First-principles data

Within r2SCAN+D3(BJ)-ATM+SOC, WPtAg (P4/nmm) (-2.4% biaxial strain in the (001) plane) is found to have a density of states within about 0.2 eV of the Fermi energy of 0.479 states/eV per atom, a strain energy per atom of 22.52 meV atom⁻¹ and a ⟨σ∥⟩ (tension positive) of -9.215 GPa. AlNb5 (Cmmm, no. 65) was studied in DFT-HSE06, where its density of states within about 0.2 eV of the Fermi energy equals 0.747 states/eV per atom. Within r2SCAN+rVV10, CuW (P4/mmm, no. 123) (constrained to the WIr lattice) is found to have a density of states within about 0.2 eV of the Fermi energy of 0.674 states/eV per atom, a ⟨vF⟩ of 5.023 10⁵ m/s, a Drude plasma energy ħω_p averaged over directions of 6.303 eV, a basal-plane Drude plasma energy ħω_p of 6.920 eV, a ħω_p,c of 4.839 eV and a (ρλ)_avg over directions of 8.334 10⁻¹⁶ Ω m². PbSi3C3Sn (Pm, no. 6) was studied in DFT (LDA), where its density of states within about 0.2 eV of the Fermi energy equals 0.297 states/eV per atom.